DFT results

| compound | space group | system | theory | remark | result |
|---|---|---|---|---|---|
| wolframite-type manganese molybdate | - | - | GW (G0W0 from r2SCAN) | - | calculated band gap 2.09 eV |
| GaIr2BaGe | I4mm, #107 | - | r2SCAN | - | 5p orbital population per Ba atom (occupied states) 5.9; barium 5p band centre (filled states only, Fermi level at zero) -13.25 eV; 5d orbital population per Ir atom (occupied states) 8.2; iridium 5d band centre (filled states only, Fermi level at zero) -2.66 eV; 4s orbital population per Ga atom (occupied states) 1.4; gallium 4s band centre (filled states only, Fermi level at zero) -6.64 eV |
| NiPd3 | Pmm2 | - | r2SCAN | - | ΔEf 0.05 eV atom⁻¹ |
| AlFe6Hf5 | Immm, #71 | Mössbauer signal from 57Fe nuclei | r2SCAN | - | average isomer shift relative to α-Fe -0.08 mm/s |
| Mn2SnCl6 | P-31m | - | r2SCAN+U+rVV10 | - | m*_DOS (electrons) 5.1 m_0; conduction band effective density of states Nc at room temperature 2.9e+20 cm^-3; CB1–CB2 separation within the CBM spin channel 0.00 eV; hole effective mass 1.4 m_0; density of states effective mass of holes 2.1 m_0; effective density of states in the valence band at room temperature 7.9e+19 cm^-3 |
| Na8GeO6 | P63cm | - | r2SCAN | - | V/N 14.2 Å^3/atom |
| tetragonal lead titanate | P4mm, #99 | O_i, in the growth that favours it most | r2SCAN with HSE06 band edges | further charges may be stable | defect formation energy at the valence band maximum (q = 0) 2.51 eV; defect formation energy at the valence band maximum (q = -2) 4.91 eV |
| C14H10Br2Cu2N4 | C2/c | O on N's site, site 8f at 0.07 0.27 0.09, in equilibrium with the phases into which the crystal would decompose | r2SCAN+rVV10 with HSE06 band edges | further charges may be stable | E_form (EF at midgap) 2.07 eV |
| TaSi2C3(110) slab | Cmc2_1, #36 | 14.8 Å film | HSE12s | doubtful: it includes the strain energy of another functional's geometry | surface energy γ 2.57 J m⁻² |
| Li2CrCl4 | C2/m | - | r2SCAN+U | - | mean vibrational wavenumber of the Li sublattice 217 1/cm; mean vibrational wavenumber of the Cr sublattice 182 1/cm; mean vibrational wavenumber of the Cl sublattice 162 1/cm |
| AuTi3CN | P-3m1, #164 | - | r2SCAN | - | incompressibility 201 GPa |
| BiIn6Sb2Se3 | C2/m, #12 | - | PET-MAD-S 1.6 (machine-learned potential) | - | GH 29.24 GPa; modulus of elasticity (Hill average) 74.65 GPa; Γ-point frequency of the computational cell's topmost phonon branch 159.3 1/cm; νH 0.277; polycrystalline P-wave velocity 3.660 km/s; shear sound speed (polycrystalline) 2.034 km/s |
| HfUS4 | Imma, #74 | - | HSE06 | - | calculated band gap 1.59 eV |
| KRb5Br6 | C2/m, #12 | - | HSE06 | - | calculated smallest valence-to-conduction band separation at the same k-point 5.54 eV; calculated fundamental gap including spin–orbit effects 5.37 eV; calculated minimum direct band gap with spin-orbit coupling 5.37 eV |
| SrCu2GeS4 | I-42m | - | r2SCAN | - | Vzz(Sr) 2.76 ×10²¹ V/m²; Sr-site field-gradient asymmetry parameter 0.00; size of the Sr NMR quadrupolar coupling CQ 20.3 MHz; highest Sr NQR frequency 3.39 MHz; Vzz(Cu) 5.31 ×10²¹ V/m²; Cu-site field-gradient asymmetry parameter 0.00 |
| Ga5RhRu4 | P4/mmm, #123 | - | r2SCAN | - | CIELAB lightness L* 67; color coordinate a* -2; CIELAB b* (+ yellow, − blue) -8; C* value in CIELAB color space 8 |
| AlB3N3As | R3m | - | PBEsol | - | average DOS within approximately ±0.2 eV of the Fermi level 0.109 states/eV per atom |
| Ca2CuO3 | Immm | at 15 GPa | PBEsol+DMFT | - | maximum long-time d-shell magnetic moment in the paramagnetic phase 0.304 μ_B; largest instantaneous d-shell moment m_inst 0.818 μ_B; m*/m_band 2.665 |
| Rb5PuO4 | P-1 | - | r2SCAN+rVV10 shifted to the HSE06 gap | - | refractive index at 589 nm normal to the ab plane 0.82; refractive index along the b axis at 589 nm 1.12; refractive index na at 589 nm 1.32 |
| BiNiY | P6_3mc, #186 | - | r2SCAN | - | 4d orbital population per Y atom (occupied states) 2.2; yttrium 4d band centre (filled states only, Fermi level at zero) -2.94 eV; 3d orbital population per Ni atom (occupied states) 9.0; nickel 3d band centre (filled states only, Fermi level at zero) -2.00 eV; 6s orbital population per Bi atom (occupied states) 1.6; bismuth 6s band centre (filled states only, Fermi level at zero) -12.03 eV |
| Sn5Te4 | P-43m | - | r2SCAN+rVV10 | - | density 6.04 g cm⁻³; energy above the convex hull of competing phases 191 meV/atom; cohesive energy Ec 3.10 eV atom⁻¹; DOS at the Fermi level 0.45 per eV per atom |
| Pd4CuAu | P4/mmm | - | r2SCAN | - | DOS(EF) (with SOC) 1.02 per eV per atom |
| Al2Zr6P | P-62m, #189 | - | LDA | - | average DOS within approximately ±0.2 eV of the Fermi level 1.072 states/eV per atom |
| amorphous In62Si23Ga15 oxide | - | - | r2SCAN+rVV10 | a learned potential made the glass | density 5.586 g cm⁻³; Young's modulus E 103.092 GPa; mean cation coordination number 5.090; avg. bond length 2.024 Å; formation energy E_f -2.112 eV atom⁻¹ |